Simulation summary

* triclinic C<sub>22</sub>H<sub>24</sub>N<sub>2</sub>O<sub>8</sub> (P-1): r²SCAN+rVV10 shifted to the HSE06 gap refractive index in the long-wavelength limit 1.78, ε<sub>inf</sub> 3.17, index of refraction at 589 nm 1.88, long-wavelength birefringence 0.546, birefringence Δn at 589 nm 0.686, photon energy hν at the 1 per micron onset of direct absorption 2.69 eV
* rhombohedral Sn<sub>4</sub>GeTe<sub>4</sub>Se (R3m): r²SCAN+rVV10 shifted to the HSE06 gap refractive index in the long-wavelength limit 6.20, ε<sub>inf</sub> 38.4, index of refraction at 589 nm 5.39, long-wavelength birefringence 0.285, birefringence Δn at 589 nm 0.716, photon energy hν at the 1 per micron onset of direct absorption 0.53 eV
* CdSnGe2Cl8 (P-1): r²SCAN+rVV10 shifted to the HSE06 gap refractive index in the long-wavelength limit 2.07, ε<sub>inf</sub> 4.27, index of refraction at 589 nm 2.16, long-wavelength birefringence 0.059, birefringence Δn at 589 nm 0.068, V<sub>d</sub> 16
* rhombohedral BaSr<sub>7</sub>MnTi<sub>7</sub>O<sub>24</sub> (R3m): r²SCAN+U shifted to the HSE06 gap refractive index in the long-wavelength limit 2.24, ε<sub>inf</sub> 5.01, index of refraction at 589 nm 2.33, long-wavelength birefringence 0.001, birefringence Δn at 589 nm 0.001, V<sub>d</sub> 18
* orthorhombic Cu<sub>2</sub>NiTeO<sub>6</sub> (I2<sub>1</sub>2<sub>1</sub>2<sub>1</sub>): r²SCAN+U shifted to the HSE06 gap refractive index in the long-wavelength limit 2.12, ε<sub>inf</sub> 4.48, index of refraction at 589 nm 2.21, long-wavelength birefringence 0.027, birefringence Δn at 589 nm 0.033, V<sub>d</sub> 13
* tetragonal Fr<sub>2</sub>CrF<sub>5</sub> (P4/mmm): r²SCAN+U shifted to the HSE06 gap refractive index in the long-wavelength limit 1.50, ε<sub>inf</sub> 2.25, index of refraction at 589 nm 1.51, long-wavelength birefringence 0.007, birefringence Δn at 589 nm 0.007, V<sub>d</sub> 77
* monoclinic Rb<sub>3</sub>Ca(PO<sub>4</sub>)<sub>2</sub> (C2/m): r²SCAN shifted to the HSE06 gap refractive index in the long-wavelength limit 2.51, ε<sub>inf</sub> 6.32, index of refraction at 589 nm 1.46, long-wavelength birefringence 1.888, birefringence Δn at 589 nm 0.669, photon energy hν at the 1 per micron onset of direct absorption 0.70 eV
* monoclinic C<sub>11</sub>H<sub>18</sub>O<sub>3</sub> (P2<sub>1</sub>): r²SCAN+rVV10 shifted to the HSE06 gap refractive index in the long-wavelength limit 1.59, ε<sub>inf</sub> 2.52, index of refraction at 589 nm 1.60, long-wavelength birefringence 0.098, birefringence Δn at 589 nm 0.107, V<sub>d</sub> 56
* orthorhombic FrY<sub>2</sub>F<sub>7</sub> (Cmmm): r²SCAN shifted to the HSE06 gap+SOC refractive index in the long-wavelength limit 1.50, ε<sub>inf</sub> 2.25, index of refraction at 589 nm 1.51, long-wavelength birefringence 0.013, birefringence Δn at 589 nm 0.013, V<sub>d</sub> 88
* cubic TiGeF<sub>6</sub> (Fm-3m): r²SCAN+U shifted to the HSE06 gap refractive index in the long-wavelength limit 1.63, ε<sub>inf</sub> 2.65, index of refraction at 589 nm 1.66, V<sub>d</sub> 26, photon energy hν at the 1 per micron onset of direct absorption 4.31 eV, calculated E<sub>onset</sub> − E<sub>g</sub> 0.24 eV
* triclinic C<sub>8</sub>H<sub>4</sub>FN<sub>3</sub>O<sub>3</sub> (P-1): r²SCAN+rVV10 shifted to the HSE06 gap refractive index in the long-wavelength limit 1.92, ε<sub>inf</sub> 3.68, index of refraction at 589 nm 2.03, long-wavelength birefringence 0.696, birefringence Δn at 589 nm 0.868, V<sub>d</sub> 9.4
* monoclinic Na<sub>3</sub>Yb<sub>2</sub>CrO<sub>6</sub> (C2/m): r²SCAN+U shifted to the HSE06 gap refractive index in the long-wavelength limit 1.77, ε<sub>inf</sub> 3.14, index of refraction at 589 nm 1.79, long-wavelength birefringence 0.099, birefringence Δn at 589 nm 0.105, V<sub>d</sub> 55
* monoclinic SrRuO<sub>3</sub> (P2<sub>1</sub>/m): r²SCAN shifted to the HSE06 gap refractive index in the long-wavelength limit 2.30, ε<sub>inf</sub> 5.31, index of refraction at 589 nm 2.46, long-wavelength birefringence 0.311, birefringence Δn at 589 nm 0.422, photon energy hν at the 1 per micron onset of direct absorption 2.67 eV
* Fr2TlYI6 (Fm-3m): r²SCAN+rVV10 shifted to the HSE06 gap refractive index in the long-wavelength limit 1.98, ε<sub>inf</sub> 3.91, index of refraction at 589 nm 2.06, V<sub>d</sub> 16, photon energy hν at the 1 per micron onset of direct absorption 3.97 eV, calculated E<sub>onset</sub> − E<sub>g</sub> 0.22 eV
* orthorhombic Ba<sub>2</sub>YInTe<sub>5</sub> (Cmc2<sub>1</sub>): r²SCAN+rVV10 shifted to the HSE06 gap refractive index in the long-wavelength limit 2.75, ε<sub>inf</sub> 7.56, index of refraction at 589 nm 3.12, long-wavelength birefringence 0.132, birefringence Δn at 589 nm 0.302, photon energy hν at the 1 per micron onset of direct absorption 1.53 eV
* trigonal Ac<sub>3</sub>Al<sub>2</sub>RhO<sub>9</sub> (P-3m1): r²SCAN shifted to the HSE06 gap refractive index in the long-wavelength limit 2.09, ε<sub>inf</sub> 4.35, index of refraction at 589 nm 2.12, long-wavelength birefringence 0.006, birefringence Δn at 589 nm 0.008, V<sub>d</sub> 41